Simulation summary

We ran r2SCAN meta-GGA on MgNiRh2N in P4/mmm, no. 123 and found that its μ_Rh is 0.11 μB and its μ_N is 0.04 μB.
We ran r2SCAN meta-GGA on MnPd9Cu2 in P4/mmm, no. 123 and found that its μ_Mn is 4.17 μB.